Simulation summary

| compound | symmetry | system | observed | theory | remark | result |
|---|---|---|---|---|---|---|
| M-LiTa3O8 | - | lithium vacancy defect (VLi), growth conditions most conducive to defect formation | - | r2SCAN with HSE06 band edges | further charges may be stable | formation energy (charge -1, Fermi level at VBM) 3.33 eV |
| Sc6As3Se2S | No. 12 | - | - | r²SCAN | - | single-crystal elastic constant C44 85.0 GPa; single-crystal elastic constant C55 52.6 GPa; single-crystal elastic constant C66 49.9 GPa; single-crystal elastic constant C15 16.8 GPa; single-crystal elastic constant C25 -7.8 GPa; single-crystal elastic constant C35 -5.5 GPa |
| ZrVCo4 | F-43m | - | - | r²SCAN | - | magnetization 1.07 T; electron spin polarisation at εF -65 % |
| NiBe | Pm-3m | - | - | r²SCAN | - | lightness (L*) 80; a* value -1; b* value 3; C* value in CIELAB color space 3 |
| NaBa3TaO6 | No. 167 | potassium at the barium position (KBa) | - | r2SCAN with HSE06 band edges | - | acceptor level (0/-) above Ev 0.99 eV; acceptor level (0/-) below Ec 3.93 eV |
| Pmmn CuTe(001) on P21/c As2Se3(010) | - | - | - | r2SCAN+rVV10 | this method failed a lab check: work of separation | separation work 0.268 J/m2 |
| CsH2PO4 | P21 | - | CsH2PO4 (P21/m): static permittivity 6.15 (285 K, at 9.5 GHz) | r²SCAN | - | static dielectric constant 5.8 |
| BaRhIrB2 | No. 119 | - | - | r²SCAN | - | ħω_p 2.74 eV; square root of the mean-square Fermi velocity 4.76 ×10⁵ m/s; ρ·λ 33.7 ×10⁻¹⁶ Ω m²; minimum unscreened plasma frequency 2.25 eV; largest principal plasma frequency 2.95 eV; resistivity scaling figure of merit ρλ for the best axis 28.9 ×10⁻¹⁶ Ω m² |